D022 TiAl3 in I4/mmm; PET-MAD-S 1.6 (machine-learned potential); unit-cell volume (Z = 2) 125.2 Å³; volume per atom 15.64 Å³
GaAl3N4 in P3m1; DFT-PBEsol; unit-cell volume (8 atoms) 85.65 Å³; volume per atom 10.71 Å³
Hf2TiSeS5 in P1; r2SCAN+D3(BJ); unit-cell volume 196.2 Å³; number of formula units Z 1
Au4In4SnSb3 in Amm2; MACE-MPA-0 (machine-learned potential); unit-cell volume 625.6 Å³; number of formula units Z 2